DFT results

DFT-r2SCAN run on hexagonal vanadium iridium silicide (VIrSi) (P6̄m2) finished: cell volume V (3 atoms) = 40.89 Å³
DFT-PBE run on tetragonal zirconium(II) hydride finished: conventional cell volume = 54.78 Å³, number of atoms in the cell = 6
r2SCAN+rVV10 run on tetragonal titanium niobium telluride (TiNb₂Te) (P4/nmm) finished: unit-cell volume = 162.9 Å³, number of atoms in the cell = 8
DFT-r2SCAN run on tetragonal calcium ruthenium nitride (Ca₂RuN₂) (I4/mmm) finished: cell volume V (Z = 2) = 161.2 Å³
r2SCAN+rVV10 run on AsP3 (P21/m) finished: volume of the conventional unit cell = 165.6 Å³, number of atoms in the cell = 8
SevenNet-l3i5+D3(BJ) (machine-learned potential) run on Mg4Nb2O9 (P63/m) finished: unit cell volume = 335.0 Å³, number of atoms in the cell = 30
DFT-PBE run on orthorhombic hafnium zirconium oxide (HfZr₃O₈) (Amm2) finished: volume of the conventional unit cell (24 atoms) = 275.2 Å³
DFT-PBEsol run on Ta5Sb4 (I4/m) finished: unit-cell volume = 368.6 Å³, number of atoms in the cell = 18
r2SCAN+rVV10 run on tsumoite (bismuth monotelluride) finished: volume of the conventional unit cell (Z = 6) = 419.1 Å³, volume per atom = 34.93 Å³
DFT-r2SCAN run on tetragonal Ga₂SSe₂ (I4₁md) finished: conventional cell volume = 552.2 Å³, number of atoms in the cell = 20
DFT-PBEsol run on Ga2In3AlN6 (Amm2) finished: cell volume V (Z = 2) = 262.7 Å³
DFT-r2SCAN run on orthorhombic Pt₂Ti₂GeSi (Pmn2₁) finished: cell volume V = 182.3 Å³, number of formula units Z = 2
DFT (LDA) run on NbCu2 (Fd-3m) (remark: doubtful) finished: volume of the conventional unit cell = 313.4 Å³, number of formula units Z = 8, volume per atom = 13.06 Å³
MACE-MPA-0 (machine-learned potential) run on Li8SnGeO8 (Amm2) finished: unit cell volume (36 atoms) = 381.2 Å³
DFT-PBE run on monoclinic iridium platinum silicide (IrPt₃Si₄) (Pm) finished: unit-cell volume = 120.7 Å³, number of formula units Z = 1, volume per atom = 15.09 Å³
DFT-r2SCAN run on SrNi2Si (P63/mmc) finished: unit-cell volume = 146.2 Å³, number of formula units Z = 2, volume per atom = 18.28 Å³
GFN1-xTB (tight binding) run on tetragonal calcium lead telluride (CaPb₄Te₅) (I4/m) finished: unit cell volume (Z = 2) = 582.7 Å³
r2SCAN+rVV10 run on trigonal strontium zinc tin nitride (Sr₄Zn₂Sn₃N₈) (P3̄m1) finished: conventional cell volume (17 atoms) = 238.0 Å³, volume per atom = 14.00 Å³
r2SCAN+rVV10 run on triclinic V₂Ni₅O₁₀F₂ (P1) finished: unit cell volume = 200.6 Å³, number of atoms in the cell = 19, volume per atom = 10.56 Å³
PET-OMAD-S (machine-learned potential) run on rhombohedral cadmium tin fluoride (CdSnF₆) (R3̄) finished: volume of the unit cell (hexagonal axes, Z = 3) = 374.8 Å³, volume per atom = 15.62 Å³
r2SCAN+D3(BJ)+SOC run on tetragonal W-Mo compound W₂Mo₃ (I4/mmm) finished: cell volume V = 155.6 Å³, number of formula units Z = 2
DFT-r2SCAN run on Li2NbF6 (P-31m) finished: volume of the conventional unit cell (Z = 1) = 96.75 Å³
PET-MAD-S 1.6 (machine-learned potential) run on tetragonal Cs₂GeF₂Cl₄ (I4/mmm) finished: cell volume (Z = 2) = 508.9 Å³
DFT-r2SCAN run on InGa3AlN5 (Imm2) finished: unit cell volume = 238.7 Å³, number of formula units Z = 2